When rhombohedral CaYPTe in R3m is calculated with HSE12, the conventional cell volume (hexagonal axes) is 326.7 Å³, the number of formula units Z is 3 and the volume per atom is 27.23 Å³.
We ran r²SCAN on CdPo in F-43m and found that its conventional cell volume is 307.8 Å³ and its number of formula units Z is 4.
We ran r²SCAN0 on Mo2BC in Cmcm and found that its conventional cell volume (16 atoms) is 161.4 Å³ and its volume per atom is 10.09 Å³.
When Hf2Zr2C3N in R-3m is calculated with PET-MAD-S 1.6 (machine-learned potential), the conventional cell volume (hexagonal axes, 24 atoms) is 303.4 Å³ and the volume per atom is 12.64 Å³.
When K2Au2Se3S in Amm2 is calculated with SevenNet-0 (machine-learned potential), the conventional cell volume is 451.5 Å³, the number of formula units Z is 2 and the volume per atom is 28.22 Å³.
We ran r²SCAN+rVV10 on triclinic Tc2Se3S in P-1 and found that its conventional cell volume is 241.8 Å³, its number of formula units Z is 2 and its volume per atom is 20.15 Å³.
When rhombohedral AgNO3 in R3m is calculated with GGA-PBE, the conventional cell volume (hexagonal axes, Z = 3) is 203.9 Å³ and the volume per atom is 13.59 Å³.
When tetragonal CaPr3Zn2 in P4/mmm is calculated with r²SCAN, the conventional cell volume is 181.0 Å³, the number of atoms in the cell is 6 and the volume per atom is 30.16 Å³.
We ran r²SCAN+D3(BJ) on cubic Ti2NbIn in Fm-3m and found that its conventional cell volume (Z = 4) is 281.3 Å³.
We ran rev-vdW-DF2 on LiSbS2 in Cm and found that its conventional cell volume (Z = 2) is 167.9 Å³.
When tetragonal La4Pt2O in I4/mmm is calculated with r²SCAN, the conventional cell volume is 362.3 Å³ and the number of atoms in the cell is 14.
When trigonal HfAs2O6F2 in P-3m1 is calculated with HSE06+D3, the conventional cell volume is 168.6 Å³, the number of formula units Z is 1 and the volume per atom is 15.32 Å³.
We ran HSEsol on rhombohedral CaHgO2 in R-3m and found that its conventional cell volume (hexagonal axes, Z = 3) is 202.0 Å³.
When NbRuGe2 in I-4m2 is calculated with PET-OMat-S (machine-learned potential), the conventional cell volume (Z = 2) is 126.8 Å³.
When cubic NaSi in Fm-3m is calculated with vdW-DF-cx, the conventional cell volume (Z = 4) is 202.5 Å³.
We ran optB86b-vdW on Ba4Sb4I3 in I4/mmm and found that its conventional cell volume (22 atoms) is 828.3 Å³.